First-principles data

Compound & Space group & Case & Theory & Mean bond length at the Cd site for 4-fold coordination [Å] \\
\hline
MgCdAt4 & P2221 & 2 + 2 superlattice & HSE06 & 2.905 \\